Calculated properties

Within r2SCAN, MnRh₅Se₈ (space group No. 216) is found to have a closest Rh–Se contact distance of 2.46 Å and a closest Mn–Se contact distance of 2.47 Å.
Within r2SCAN+rVV10, C₂₄H₄₂As₂Cl₂Pd (space group No. 2) is found to have a closest C–H contact distance of 1.08 Å, a NN C–C separation of 1.33 Å, a closest C–As contact distance of 1.97 Å and a closest Pd–Cl contact distance of 2.32 Å.
Within r2SCAN+rVV10, Bi2Sn3Te6 (space group R-3m) is found to have a closest Bi–Te contact distance of 3.06 Å and a closest Sn–Te contact distance of 3.14 Å.
Rb₂ZrSeS₂ (space group No. 63) was studied in r2SCAN+rVV10, where its closest Zr–Se contact distance equals 2.48 Å, its closest Zr–S contact distance equals 2.53 Å and its closest Rb–S contact distance equals 3.33 Å.
Within r2SCAN+rVV10, La3YBi4 (space group Cmmm) is found to have a closest Y–Bi contact distance of 3.22 Å and a closest La–Bi contact distance of 3.27 Å.
Within r2SCAN, Sc₃RuIn₃Ge₂ (space group No. 189) is found to have a closest In–Ge contact distance of 2.71 Å, a closest Ru–In contact distance of 2.72 Å and a closest Sc–Ru contact distance of 2.85 Å.
YScCo2Al (space group Imm2) was studied in r2SCAN, where its NN Co–Co separation equals 2.26 Å, its closest Co–Al contact distance equals 2.52 Å, its closest Y–Co contact distance equals 2.80 Å and its closest Sc–Co contact distance equals 2.84 Å.
CuN4O10 (space group P21/m) was studied in r2SCAN+rVV10, where its closest N–O contact distance equals 1.09 Å and its closest Cu–O contact distance equals 1.95 Å.
Tl₄CaPu₃O₁₂ (space group No. 229) was studied in r2SCAN, where its closest Pu–O contact distance equals 1.92 Å, its closest Ca–O contact distance equals 2.38 Å and its closest Tl–O contact distance equals 3.04 Å.
GdIrSi (space group No. 62) was studied in r2SCAN, where its closest Ir–Si contact distance equals 2.45 Å and its closest Gd–Ir contact distance equals 2.97 Å.
Within r2SCAN, La₂FeIrSi₄ (space group No. 38) is found to have a closest Fe–Si contact distance of 2.34 Å, a closest Ir–Si contact distance of 2.35 Å, a NN Si–Si separation of 2.41 Å and a closest La–Si contact distance of 3.15 Å.
LaYFe₂Si₄ (space group No. 6) was studied in r2SCAN, where its closest Fe–Si contact distance equals 2.27 Å, its closest Y–Si contact distance equals 2.93 Å and its closest La–Si contact distance equals 3.02 Å.
Within r2SCAN+rVV10, C13H10N2O (space group P21) is found to have a closest H–N contact distance of 1.02 Å, a closest H–O contact distance of 1.02 Å, a closest C–H contact distance of 1.08 Å, a closest C–N contact distance of 1.33 Å, a closest C–O contact distance of 1.35 Å and a NN C–C separation of 1.38 Å.
Mg₆Sb₂PN (space group No. 225) was studied in r2SCAN, where its closest Mg–N contact distance equals 2.12 Å, its closest Mg–P contact distance equals 2.47 Å and its closest Mg–Sb contact distance equals 3.25 Å.
Ag₄Au₄Sn (space group No. 139) was studied in r2SCAN, where its NN Au–Au separation equals 2.87 Å, its NN Ag–Ag separation equals 2.88 Å and its closest Au–Sn contact distance equals 2.95 Å.
Within r2SCAN, TlAgO(SeO₄) (space group No. 15) is found to have a closest Se–O contact distance of 1.65 Å, a closest Tl–O contact distance of 2.03 Å and a closest Ag–O contact distance of 2.25 Å.
Within r2SCAN, BaAu₈Bi₃ (space group No. 156) is found to have a NN Au–Au separation of 2.84 Å, a closest Au–Bi contact distance of 3.11 Å and a closest Ba–Au contact distance of 3.36 Å.
AlCrF₆ (space group No. 148) was studied in r2SCAN+U, where its closest Al–F contact distance equals 1.81 Å and its closest Cr–F contact distance equals 1.91 Å.
CsScIn2Br6 (space group P21/c) was studied in r2SCAN+rVV10, where its closest Sc–Br contact distance equals 2.64 Å, its closest In–Br contact distance equals 3.08 Å and its closest Cs–Br contact distance equals 3.56 Å.
PtCuAuIn (space group No. 119) was studied in r2SCAN, where its closest Cu–Au contact distance equals 2.83 Å, its closest Pt–Cu contact distance equals 2.83 Å and its closest Pt–In contact distance equals 2.83 Å.
Within r2SCAN+rVV10, Ba₃Sr₂LaTe₆ (space group No. 12) is found to have a closest La–Te contact distance of 3.27 Å, a closest Sr–Te contact distance of 3.32 Å and a closest Ba–Te contact distance of 3.45 Å.
TiVCAs (space group No. 164) was studied in r2SCAN, where its closest V–C contact distance equals 2.09 Å, its closest Ti–C contact distance equals 2.15 Å and its closest V–As contact distance equals 2.52 Å.
Sr2Al3 (space group Fdd2) was studied in r2SCAN, where its NN Al–Al separation equals 2.72 Å and its closest Sr–Al contact distance equals 3.30 Å.
Within r2SCAN, CaLaNiCu (space group No. 38) is found to have a closest Ni–Cu contact distance of 2.52 Å, a closest La–Ni contact distance of 2.98 Å and a closest Ca–Cu contact distance of 3.01 Å.